First-principles data

Formula	Symmetry	Case	Theory	Volume [Å³ per atom]
SrCaPt2Ga4	Amm2	-	r2SCAN	20.5
Zr2MoAu	Fm-3m	(001) in-plane biaxial strain of +3%	PET-OMat-S (machine-learned potential)	19.7
BaMgB2O5	C2	(100) in-plane biaxial strain of +0.5%	r2SCAN	13.2
Sr2SnO2S2	C2/m	-	r2SCAN	20.0